Computed values

VS2 (vanadium disulfide) [P63/mmc] | PBEsol+DMFT | maximum long-time d-shell magnetic moment in the paramagnetic phase 0.444 μB | maximum equal-time d-shell moment 1.819 μB | quasiparticle mass renormalisation 1.398
Zr3Pd4In2 [P-3m1], pressure: 9 GPa | PBEsol+DMFT | maximum long-time d-shell magnetic moment in the paramagnetic phase 0.015 μB | maximum equal-time d-shell moment 0.807 μB | quasiparticle mass renormalisation 1.005
VFe2Ni3 [P4/mmm], (001)-plane biaxial strain: +2.4%, cell clamped out of plane | PBEsol+DMFT | maximum long-time d-shell magnetic moment in the paramagnetic phase 2.289 μB | maximum equal-time d-shell moment 2.622 μB
NiTaO4 (110) [I41md], slab thickness = 9.3 Å | PBEsol+DMFT | maximum long-time d-shell magnetic moment in the paramagnetic phase 1.025 μB | maximum equal-time d-shell moment 1.379 μB
Li3NbO4 (lithium orthoniobate) [I-42m], with the lattice vectors of Li3VO4 | PBEsol+DMFT | maximum long-time d-shell magnetic moment in the paramagnetic phase 0.000 μB | maximum equal-time d-shell moment 1.409 μB
Ni2In-type MnCoGe, Zn at the Mn position, substituted fraction x = 1/12 | PBEsol+DMFT | maximum long-time d-shell magnetic moment in the paramagnetic phase 3.173 μB | maximum equal-time d-shell moment 3.402 μB
Zr2MoC2 [P4/mbm] | PBEsol+DMFT | maximum long-time d-shell magnetic moment in the paramagnetic phase 0.064 μB | maximum equal-time d-shell moment 1.707 μB | quasiparticle mass renormalisation 1.046
Ta7Ni [I4/mmm] | PBEsol+DMFT | maximum long-time d-shell magnetic moment in the paramagnetic phase 0.049 μB | maximum equal-time d-shell moment 1.083 μB | quasiparticle mass renormalisation 1.026
Fe2CoMn3 [P2/m] | PBEsol+DMFT | maximum long-time d-shell magnetic moment in the paramagnetic phase 0.868 μB | maximum equal-time d-shell moment 2.212 μB | quasiparticle mass renormalisation 1.865
Pd6MnNiS8 [P2/m], under uniaxial strain of +1% in the [100] direction | PBEsol+DMFT | maximum long-time d-shell magnetic moment in the paramagnetic phase 4.105 μB | maximum equal-time d-shell moment 4.200 μB
V5Se2S2 [C2/m] | PBEsol+DMFT | maximum long-time d-shell magnetic moment in the paramagnetic phase 0.293 μB | maximum equal-time d-shell moment 1.900 μB | quasiparticle mass renormalisation 1.356
half-Heusler TiCoAs [F-43m] | PBEsol+DMFT | maximum long-time d-shell magnetic moment in the paramagnetic phase 0.060 μB | maximum equal-time d-shell moment 1.587 μB
CoAg7 [I4/mmm] | PBEsol+DMFT (remark: not the ground state) | maximum long-time d-shell magnetic moment in the paramagnetic phase 1.895 μB | maximum equal-time d-shell moment 1.966 μB
Hf2Ir2CoNiAl2 [P-4m2], Pt at the Ir position (site 1 of 2), substituted fraction x = 1/8 | PBEsol+DMFT | maximum long-time d-shell magnetic moment in the paramagnetic phase 0.773 μB | maximum equal-time d-shell moment 1.534 μB
La2IrRu2Ni [C2/m] | PBEsol+DMFT | maximum long-time d-shell magnetic moment in the paramagnetic phase 0.160 μB | maximum equal-time d-shell moment 1.560 μB | quasiparticle mass renormalisation 1.207
FeRu3 [I4/mmm] | PBEsol+DMFT | maximum long-time d-shell magnetic moment in the paramagnetic phase 0.920 μB | maximum equal-time d-shell moment 2.083 μB | quasiparticle mass renormalisation 1.621
MgNbCu4 [F-43m], on the lattice of MgHfCu4 | PBEsol+DMFT | maximum long-time d-shell magnetic moment in the paramagnetic phase 0.734 μB | maximum equal-time d-shell moment 2.012 μB | quasiparticle mass renormalisation 1.350
PdNiF6 [R-3], [0001]–[11-20] shear strain: +0.75% | PBEsol+DMFT | maximum long-time d-shell magnetic moment in the paramagnetic phase 1.907 μB | maximum equal-time d-shell moment 1.934 μB
HfNiGe [Pnma] | PBEsol+DMFT | maximum long-time d-shell magnetic moment in the paramagnetic phase 0.022 μB | maximum equal-time d-shell moment 1.010 μB | quasiparticle mass renormalisation 1.157
Ti3S3Se2Te [R3] | PBEsol+DMFT | maximum long-time d-shell magnetic moment in the paramagnetic phase 0.065 μB | maximum equal-time d-shell moment 1.477 μB | quasiparticle mass renormalisation 1.111
Ta4RhSi [I422] | PBEsol+DMFT | maximum long-time d-shell magnetic moment in the paramagnetic phase 0.032 μB | maximum equal-time d-shell moment 1.266 μB | quasiparticle mass renormalisation 1.007
TiNiSi4 [R-3m] | PBEsol+DMFT | maximum long-time d-shell magnetic moment in the paramagnetic phase 0.124 μB | maximum equal-time d-shell moment 1.648 μB | quasiparticle mass renormalisation 1.127
Mo2IrZn [P4/mmm] | PBEsol+DMFT | maximum long-time d-shell magnetic moment in the paramagnetic phase 0.125 μB | maximum equal-time d-shell moment 1.760 μB | quasiparticle mass renormalisation 1.095
TiC (titanium monocarbide) [P63/mmc], pressure: 4 GPa | PBEsol+DMFT | maximum long-time d-shell magnetic moment in the paramagnetic phase 0.058 μB | maximum equal-time d-shell moment 1.467 μB | quasiparticle mass renormalisation 1.055